Calculated properties

Calculations on Sr3Ir2O7 (I4/mmm, tetragonal) with r2SCAN yield a minimum Ir–O interatomic distance of 1.96 Å and a minimum Sr–O interatomic distance of 2.43 Å. Calculations on Cs2TlPCl6 (Fm-3m) with r2SCAN+rVV10 yield an energy separation between the two highest valence bands of 2.78 eV. With r2SCAN+rVV10 with HSE06 band edges, we obtain for tellurium(10-10) on top of cubic zinc sulfide (110) a ΔE_v (film relative to the substrate) of 1.74 eV and a ΔE_c (film relative to the substrate) of -1.25 eV. With r2SCAN+rVV10, we obtain for Ca3Se2S (P-3m1, trigonal) an rms thermal displacement of Ca atoms parallel to c at 298 K of 0.092 Å, a r.m.s. amplitude of thermal vibration of Ca transverse to the c-axis at T = 298 K of 0.092 Å, an rms thermal displacement of Se atoms parallel to c at 298 K of 0.087 Å, a r.m.s. amplitude of thermal vibration of Se transverse to the c-axis at T = 298 K of 0.087 Å, an rms thermal displacement of S atoms parallel to c at 298 K of 0.089 Å and a r.m.s. amplitude of thermal vibration of S transverse to the c-axis at T = 298 K of 0.088 Å. With PBEsol, we obtain for Ga5PN3Sb (Imm2, orthorhombic) a minimum optical phonon frequency ω_min at the Γ point (imaginary modes negative) of 23.28 cm^-1. With r2SCAN, we obtain for B1 LaN a shear modulus G of 72 GPa and an E-modulus of 183 GPa. With r2SCAN+rVV10 with HSE06 band edges, we obtain for a tin(101)/InPS4(100) Schottky contact (remark: this method failed a lab check: a barrier's change between two metals on one substrate) an electron injection barrier of 1.73 eV and a hole injection barrier of 1.73 eV. With r2SCAN, we obtain for SnGePb6 (Pmm2, orthorhombic) (external pressure of 1.5 GPa) a computed band gap E_g of 0.0 eV. Calculations on a dilute Sb solute in AlB2-type TaB2 (P6/mmm) with r2SCAN (remark: it replaces Ta) yield a solution enthalpy at the solid solubility limit of 6.35 eV, a volume change of 8.2 Å³ per solute atom and a strongest solute–vacancy binding energy among neighboring sites of 0.87 eV. Calculations on FePd6Au2 (C2/m, monoclinic) with r2SCAN yield a normalized volume derivative of the magnetic moment, (V/M)(dM/dV) of 0.06 and a bulk modulus −V(∂P/∂V) of 177 GPa. With r2SCAN, we obtain for SrRu2BP (I4mm, tetragonal) a bulk resistivity times mean free path along the axis where the product is largest of 81.5 ×10⁻¹⁶ Ω m². With r2SCAN+rVV10, we obtain for P63/mmc Hf(10-11) on I4/m Hf5Te4(110) a work of interfacial separation of 2.07 J m-2, a smallest cross-interface atomic separation of 2.75 Å and a work function of the film minus that of the substrate of 0.658 eV. With r2SCAN, we obtain for Pt2AuB (R3m, rhombohedral) a 5d-projected electron count per Pt site in the occupied bands of 8.9, an occupied Pt 5d band centre relative to E_F of -3.88 eV, a 5d-projected electron count per Au site in the occupied bands of 9.7, an occupied Au 5d band centre relative to E_F of -3.99 eV, a 2p-projected electron count per B site in the occupied bands of 2.5 and an occupied B 2p band centre relative to E_F of -5.85 eV. With r2SCAN+U shifted to the HSE06 gap, we obtain for AcFePuO6 (P312, trigonal) an index of refraction at 589 nm for light polarized perpendicular to the c-axis of 2.31 and a n (E ∥ c, λ = 589 nm) of 2.07. Calculations on Sr2GeSbAs (P21/m) with r2SCAN+rVV10 yield a real part of the dielectric constant at a wavelength of 633 nm of 12 and an imaginary part of the relative permittivity at 633 nm of 7.2. Calculations on Pt2TiO6 (Pbcn, orthorhombic) with r2SCAN yield a volumetric mass density of 9.30 g/cm³, an energy relative to the most stable decomposition products of 32 meV/atom and a cohesive energy per atom of 5.17 eV per atom.